Calculated properties

## Cu₂Ga₂Se₃S in C2
r²SCAN results
average linear CTE at 300 K: 8.925 ppm/°C
Grüneisen coefficient at a temperature of 300 K: 1.064
heat capacity at 300 K under constant pressure: 188.16 J/(mol K)
S(298.15 K): 275.36 J/(mol K)

## Co₂HfSi₂ in I4/mmm
PBEsol+DMFT results
remark: doubtful: differences from other cells or methods may come from unequal k-meshes, smearings or other settings
Sommerfeld coefficient: 7.490 mJ/(mol K²)